Computed values

## BCaIr [C2/m, No. 12], (100) facet, 10.5 Å thick layer
DFT-HSE06 results
D(E) averaged from about 0.2 eV below to about 0.2 eV above E_F: 0.241 states/eV per atom

## GeTiS2Te2 [P-3m1]
BEEF-vdW results
D(E) averaged from about 0.2 eV below to about 0.2 eV above E_F: 0.359 states/eV per atom

## CdO [Fm-3m], +1.6% biaxial strain in the (001) plane
TM results
D(E) averaged from about 0.2 eV below to about 0.2 eV above E_F: 0.197 states/eV per atom
average band velocity magnitude at E_F: 2.169 10⁵ m/s
strain energy: 4.506 meV per atom
average of the two in-plane principal stresses (tension taken as positive): 3.451 GPa

## CSi4Sn5 [Imm2, No. 44]
DFT-HSE06 results
D(E) averaged from about 0.2 eV below to about 0.2 eV above E_F: 0.124 states/eV per atom

## HfMoS3Te [P3m1, No. 156], (0001) in-plane biaxial strain of +1.6%
optPBE-vdW results
D(E) averaged from about 0.2 eV below to about 0.2 eV above E_F: 0.358 states/eV per atom
strain energy: 6.380 meV per atom
average of the two in-plane principal stresses (tension taken as positive): 2.886 GPa

## Co5NbNiTa [P4/mmm, No. 123]
PBEsol+SOC results
D(E) averaged from about 0.2 eV below to about 0.2 eV above E_F: 1.022 states/eV per atom

## Ni2Se [Cmcm], -1% uniaxial strain along [001]
rVV10 results
D(E) averaged from about 0.2 eV below to about 0.2 eV above E_F: 1.203 states/eV per atom
strain energy: 0.402 meV per atom
uniaxial stress σ (positive in tension): -0.874 GPa